Calculated properties

Compound	Space group	Functional	Remark	Magnetic moment [μB/formula unit]
Mn6FeCo5	Immm	DFT (PBEsol)	-	22.81
V$_{2}$Te$_{3}$	R$\bar{3}$	DFT (LDA)	another spin order may be lower	3.28
Lu5Pt3	P63/mcm	DFT (r2SCAN)	-	0.00
Hf$_{2}$ZrO	P6$_{3}$/mmc	DFT (r2SCAN)	-	0.00
K$_{3}$TaS$_{4}$	I$\bar{4}$3m	r2SCAN+rVV10	-	0.00
AcTe$_{3}$S	P4/nmm	r2SCAN+rVV10	-	0.00
ScCrO$_{4}$	Cmmm	r2SCAN+U	-	1.00
Sc$_{5}$Co$_{2}$PdIn$_{2}$	P4/mbm	DFT (r2SCAN)	-	0.00
Ti$_{2}$VN$_{3}$	P6$_{3}$/mmc	DFT (r2SCAN)	the magnetic order is undecided	0.00
CsIrTe$_{2}$	R$\bar{3}$m	r2SCAN+rVV10	-	0.00
Ruddlesden–Popper Sr3Ti2O7	I4/mmm	DFT (r2SCAN)	-	0.00
Ba2GdSbO6	Fm-3m	SCAN+rVV10	other calculations of this phase find no net moment	7.0
ζ-V$_{4}$C$_{3}$	-	DFT (r2SCAN)	-	0.00
Tl$_{2}$ZrS$_{3}$	P2$_{1}$/m	DFT (PBE)	-	0.00
CuTaO3	C2/m	r2SCAN0	-	0.00
VFeCo$_{2}$As$_{2}$	Pmn2$_{1}$	DFT (r2SCAN)	-	0.00
CoNiCuSn	P2$_{1}$/m	vdW-DF-cx	another spin order may be lower	1.22
Pt$_{4}$Ni	I4/m	DFT (LDA)	-	1.10
Fr$_{2}$CuF$_{5}$	P4/mmm	DFT (r2SCAN)	another spin order may be lower	1.85
K$_{4}$ZnBi$_{2}$	R$\bar{3}$m	r2SCAN+rVV10	-	0.00
CrCo$_{3}$	Pmmn	DFT (r2SCAN)	-	1.59
BaRu$_{3}$Si$_{2}$	P6/mmm	DFT (r2SCAN)	-	0.00
Hf$_{7}$NbO$_{16}$	P1	DFT (r2SCAN)	the magnetic order is undecided	1.00
MnVCo$_{3}$Ni$_{3}$	Amm2	DFT (r2SCAN)	doubtful; another spin order may be lower	7.16
ramsdellite TiO2	Pnma	B3LYP	-	0.00
3R-Ta2CS2	R-3m	r2SCAN+D3	-	0.00
orthorhombic Ca$_{2}$Ge	-	DFT (r2SCAN)	-	0.00
Pb$_{2}$BiF$_{7}$	Cm	DFT (PBEsol)	-	0.00
La$_{3}$GaI$_{4}$	Immm	rev-vdW-DF2	-	0.00
Li2ZnIn4Se4S2	P-3m1	r2SCAN+rVV10	-	0.00
CsNiI3	P63/mmc	MS-PBEl	not the ground state	2.0
K$_{2}$MnPdBr$_{6}$	P2$_{1}$/c	r2SCAN+U+rVV10	-	0.00